{"compound": "Zr₂NiGe", "space_group": "P2₁/m, No. 11", "method": "r2SCAN", "mean Zr Bader volume [Å3]": 15.2, "mean Ni Bader volume [Å3]": 18.9, "mean Ge Bader volume [Å3]": 22.3}
{"compound": "PdAu₆Zn₈", "space_group": "R3̄, No. 148", "method": "r2SCAN", "ρλ along the worst axis [×10⁻¹⁶ Ω m²]": 14.7}
{"compound": "ThRu₃C (100) surface", "space_group": "Pm3̄m, No. 221", "method": "r²SCAN+rVV10", "surface energy [J/m2]": 2.50}
{"compound": "sodium metaphosphate", "space_group": "P1̄, No. 2", "system": "Sr incorporated on the Na sublattice, 2i, frac. coords. 0.42 0.74 0.7, growth conditions minimizing the defect's E_form", "method": "r²SCAN with HSE06 band edges", "defect formation enthalpy with the Fermi energy at midgap [eV]": 0.71}
{"compound": "Ca₂MoO₄", "space_group": "Fd3̄m, No. 227", "method": "r2SCAN", "magnetic moment [μB per atom]": 0.00}
{"compound": "potassium aluminum tetrafluoride", "space_group": "P4/mmm, No. 123", "method": "HSE06", "calculated electronic band gap [eV]": 9.28}
{"compound": "Tb₃CuSiSe₇", "space_group": "P6₃, No. 173", "system": "missing Si atom", "method": "r²SCAN with HSE06 band edges", "remark": "further charges may be stable", "PL FWHM (300 K, hole capture, initial charge -4) [eV]": 0.20}
{"compound": "V₃O₅F", "space_group": "P1̄, No. 2", "method": "r²SCAN+U", "convex hull distance ΔE_hull [meV/atom]": 35, "D_calc [g/cm^3]": 4.55}
{"compound": "Ba₄PtPdBr₂", "space_group": "P2/m, No. 10", "system": "neutral missing Pd atom, 32 atoms per supercell", "method": "r2SCAN", "average outward relaxation of the first-neighbor shell around the defect [Å]": 0.072, "largest displacement magnitude among host-lattice atoms [Å]": 0.077}
{"compound": "VRe", "space_group": "Imma, No. 74", "method": "HSE06", "average volume per atom [Å³/atom]": 13.7}
{"compound": "Na₃Mn₄F₁₂", "space_group": "Im3̄, No. 204", "method": "r²SCAN+U", "ωp [eV]": 1.76, "Fermi-surface rms average of vF [×10⁵ m/s]": 2.97, "electrical resistivity times electron MFP [×10⁻¹⁶ Ω m²]": 48.0, "degree of transport spin polarisation [%]": 100}
{"compound": "In₄Sn₃O₁₂", "space_group": "P1, No. 1", "method": "r2SCAN", "relative change in cell parameter a (%) for a relative volume change of 1%": 0.24, "per cent change in b-axis length for a unit-cell volume change of 1 per cent": 0.36, "linear strain along c (%) per 1% increase in volume": 0.41}
{"compound": "InGeTaO₆", "space_group": "P3̄1c, No. 163", "method": "r2SCAN", "electric field gradient (EFG) Vzz at oxygen nuclei [×10²¹ V/m²]": 6.63, "asymmetry parameter of the electric field gradient at O": 0.88, "unsigned quadrupole coupling constant (QCC) of O [MHz]": 4.10, "highest pure quadrupole resonance frequency of oxygen [MHz]": 1.11}
{"compound": "Cu₂BeSiTe₄", "space_group": "I4̄2m, No. 121", "system": "Ni incorporated on the Cu sublattice", "method": "r²SCAN+rVV10 with HSE06 band edges", "number of unpaired electrons (q = +1)": 2, "number of unpaired electrons (q = 0)": 1, "number of unpaired electrons (q = -1)": 0.00}
{"compound": "η-manganese(II) nitride", "method": "PBEsol", "300 K current-weighted mean free path of conduction electrons [nm]": 2.3, "magnitude of the current spin polarization [%]": 0.0}
{"compound": "Mg8Cu2Au", "space_group": "C2/m", "method": "r2SCAN", "Cu 3d PDOS at EF (states/eV/Cu atom)": 0.042, "Au 5d PDOS at EF (states/eV/Au atom)": 0.035}
{"compound": "molybdenum diphosphide", "space_group": "Pa3̄, No. 205", "method": "HSE06", "magnetic moment [μB per atom]": 0.78}
{"compound": "ScTiN", "space_group": "P3m1, No. 156", "method": "HSE06", "lowest optical phonon frequency at Γ (imaginary shown as negative) [cm-1]": 228.9}
{"compound": "antiperovskite Sc₃TlC", "method": "LDA", "lowest optical phonon frequency at Γ (imaginary shown as negative) [cm-1]": 119.9}
{"compound": "Ni₃O₈", "space_group": "R3̄, No. 148", "system": "S incorporated on the O sublattice (4-fold site), on 1 of 24 sublattice sites", "method": "HSE06", "remark": "not the ground state", "electronic DOS in a window of about ±0.4 eV centered on the Fermi energy [states/eV per atom]": 0.144, "near-EF spin polarization [%]": 99.97, "M_tot per cell [μ_B]": 12, "largest local spin magnetic moment μ_spin [μ_B]": 1.605}
{"compound": "orthorhombic Sr₃P₄(110) covered by orthorhombic Hf₃AlN(001)", "method": "r²SCAN+rVV10", "remark": "this method failed a lab check: work of separation", "interface separation energy [J/m2]": 2.17}
{"compound": "HfTi₃C₄", "space_group": "Pm3̄m, No. 221", "method": "r2SCAN", "remark": "metallic, and in good metals electrons carry most of the heat", "κe (Wiedemann–Franz, 300 K) [W/(m K)]": 44, "B/G": 1.34, "speed of longitudinal sound waves [km s⁻¹]": 8.43, "shear sound velocity [km s⁻¹]": 5.16, "mean acoustic wave velocity [km s⁻¹]": 5.70, "Debye temperature [K]": 768, "minimal lattice thermal conductivity (k_min) [W/(m K)]": 2.1}
{"compound": "V₅Si", "space_group": "Cmmm, No. 65", "method": "r2SCAN", "V 3d PDOS at EF (states/eV/V atom)": 0.81, "Si 3p PDOS at EF (states/eV/Si atom)": 0.13}
{"compound": "cubic MgSe(100) covered by tetragonal TeO₂(100)", "method": "r²SCAN+rVV10 with HSE06 band edges", "valence band offset (TeO₂ relative to MgSe) [eV]": -1.90, "conduction band offset (TeO₂ relative to MgSe) [eV]": -0.314}